First-principles data

Ba2YNbO5(O2) (Cm) by r2SCAN => ρ_calc 5.86 g cm⁻³, E_coh 6.12 eV per atom
NaCl-type InTe by r²SCAN+rVV10 => ρ_calc 6.79 g cm⁻³, E_hull (compound itself excluded from the hull) 48 meV/atom, E_coh 2.97 eV per atom, D(EF) 0.45 per eV per atom [experimental value: InTe (I4/mcm): density 6.29 g/cm³ (298 K)]
YOsB2 (Pnma, no. 62) by PBE => ρ_calc 9.97 g cm⁻³, E_hull (compound itself excluded from the hull) -3 meV/atom, E_coh 6.84 eV per atom, D(EF) 0.42 per eV per atom
SiO2 (Pna21) by r2SCAN => ρ_calc 1.94 g cm⁻³, E_hull (compound itself excluded from the hull) 16 meV/atom, E_coh 6.46 eV per atom [experimental value: SiO2 (α-quartz, P3121): cohesive energy 1857 kJ/mol (298 K, atomisation enthalpy at 25 °C); SiO2 (α-tridymite): density 2.26 g/cm³]
SmAu4In2 (I4/mmm, no. 139) by r2SCAN => ρ_calc 13.50 g cm⁻³, E_hull (compound itself excluded from the hull) 48 meV/atom, D(EF) 0.28 per eV per atom
Ca4MgO5 (R-3m, no. 166) by r2SCAN => ρ_calc 3.42 g cm⁻³, E_hull (compound itself excluded from the hull) 57 meV/atom, E_coh 5.54 eV per atom
Mn5P2Se2 (P6_3mc, no. 186) by r²SCAN+rVV10 => ρ_calc 5.18 g cm⁻³, E_hull (compound itself excluded from the hull) 45 meV/atom, E_coh 4.01 eV per atom
rock salt MgSe (Fm-3m, no. 225) by r²SCAN+rVV10 => ρ_calc 4.23 g cm⁻³, E_hull (compound itself excluded from the hull) -720 meV/atom, E_coh 3.73 eV per atom [experimental value: density 4.2 g/cm³ (rock salt); MgSe (phase not stated): cohesive energy 662 kJ/mol (heats of formation)]
Cu3VSe2S2 (Cmm2, no. 35) by r2SCAN => ρ_calc 4.68 g cm⁻³, E_hull (compound itself excluded from the hull) -2 meV/atom, E_coh 4.06 eV per atom
K2NiCoCl6 (P4/mmm, no. 123) by r²SCAN+U+rVV10 => ρ_calc 3.02 g cm⁻³, E_hull (compound itself excluded from the hull) 37 meV/atom
U2MnSi3 (Pmm2, no. 25) by r2SCAN => ρ_calc 9.05 g cm⁻³, E_coh 5.09 eV per atom, D(EF) 0.87 per eV per atom
Ta5Pd2H5 (I4mm, no. 107) by r2SCAN => ρ_calc 14.58 g cm⁻³, E_hull (compound itself excluded from the hull) 64 meV/atom, E_coh 5.17 eV per atom, D(EF) 0.34 per eV per atom
BC2N (Pmm2) by r²SCAN+D4 => ρ_calc 3.47 g cm⁻³, E_hull (compound itself excluded from the hull) 521 meV/atom
RbGa3 (I-4m2, no. 119) by r2SCAN => ρ_calc 4.95 g cm⁻³, E_hull (compound itself excluded from the hull) -49 meV/atom, E_coh 2.54 eV per atom
TlTe (P63/mmc) by r²SCAN+rVV10 => ρ_calc 7.48 g cm⁻³, E_hull (compound itself excluded from the hull) 69 meV/atom, E_coh 2.64 eV per atom [experimental value: TlTe (tetragonal, I4/mcm): density 8.42 g/cm³]
LiLa2MnO6 (Fm-3m, no. 225) by r²SCAN+U => ρ_calc 6.48 g cm⁻³, E_hull (compound itself excluded from the hull) 73 meV/atom, D(EF) 0.67 per eV per atom
ZrBrCl (Pm, no. 6) by r²SCAN+rVV10 => ρ_calc 4.88 g cm⁻³, E_hull (compound itself excluded from the hull) 5 meV/atom, E_coh 4.70 eV per atom
LaAgTiO4 (P4/nmm, no. 129) by r2SCAN => ρ_calc 6.37 g cm⁻³, E_hull (compound itself excluded from the hull) 84 meV/atom, E_coh 6.06 eV per atom
Li2MoO3(OH)2 (Cc, no. 9) by r²SCAN+rVV10 => ρ_calc 3.53 g cm⁻³, E_hull (compound itself excluded from the hull) 99 meV/atom, E_coh 4.67 eV per atom
La2WO6 (Ccce) by PBE => ρ_calc 6.71 g cm⁻³, E_hull (compound itself excluded from the hull) 14 meV/atom, E_coh 6.97 eV per atom
CeAuGe (P6_3mc, no. 186) by r2SCAN => ρ_calc 9.77 g cm⁻³, E_hull (compound itself excluded from the hull) -121 meV/atom, E_coh 4.67 eV per atom, D(EF) 0.08 per eV per atom
U3HfSb5 (P6_3/mcm, no. 193) by r²SCAN+rVV10 => ρ_calc 10.71 g cm⁻³, E_coh 4.98 eV per atom, D(EF) 0.61 per eV per atom
cubic double perovskite Cs2KInCl6 by r²SCAN+rVV10 => ρ_calc 3.28 g cm⁻³, E_hull (compound itself excluded from the hull) -1 meV/atom, E_coh 3.36 eV per atom
TlAsTeO6 (P312, no. 149) by r2SCAN => ρ_calc 5.99 g cm⁻³, E_hull (compound itself excluded from the hull) -13 meV/atom, E_coh 3.84 eV per atom
Co2NiPt (Imma, no. 74) by r2SCAN => ρ_calc 12.76 g cm⁻³, E_hull (compound itself excluded from the hull) 77 meV/atom, E_coh 4.98 eV per atom, D(EF) 0.72 per eV per atom
Na2HgSe2 (P3m1, no. 156) by r²SCAN+rVV10 => ρ_calc 5.45 g cm⁻³, E_coh 2.55 eV per atom
MnNi3Be2 (P4/mmm, no. 123) by r2SCAN => ρ_calc 7.09 g cm⁻³, E_hull (compound itself excluded from the hull) 8 meV/atom, E_coh 4.53 eV per atom, D(EF) 0.25 per eV per atom
Mn2RuBr7 (P2/c) by r²SCAN+U+rVV10 => ρ_calc 4.78 g cm⁻³, E_hull (compound itself excluded from the hull) 12 meV/atom
PdO2 (Pnma, no. 62) by PBE => ρ_calc 6.70 g cm⁻³, E_hull (compound itself excluded from the hull) 23 meV/atom, E_coh 3.66 eV per atom [experimental value: PdO2 (rutile, P42/mnm): density 7.44 g/cm³ (powder, pycnometric)]
KCeNi2P2 (P-3m1, no. 164) by r2SCAN => ρ_calc 5.05 g cm⁻³, E_hull (compound itself excluded from the hull) 46 meV/atom, E_coh 4.36 eV per atom, D(EF) 0.37 per eV per atom
Li4CoFe3O8 (R-3m, no. 166) by r2SCAN => ρ_calc 4.54 g cm⁻³, E_coh 4.81 eV per atom
ordered Cs0.5Li0.5HgBr3 (C2/m, no. 12) by r²SCAN+rVV10 => ρ_calc 5.74 g cm⁻³, E_hull (compound itself excluded from the hull) 30 meV/atom, E_coh 2.35 eV per atom